Task: estimate the hybrid DFT (HSE06) result for Sr2PtHfO6 in C2/m.
Answer: electronic permittivity 4.70, refractive index 2.17, birefringence 0.016, reflectance below the gap 0.136 and electronic polarisability 17.1 Å³ per formula unit

Task: estimate the r2SCAN with HSE06 band edges result for a nickel-for-zinc substitution in brannerite-type V2ZnO6 (in the growth limit that most favours this defect).
Answer: formation energy with Fermi level at valence band top (charge +1) -0.97 eV, formation energy with Fermi level at valence band top (charge 0) 0.11 eV and formation energy with Fermi level at valence band top (charge -1) 3.34 eV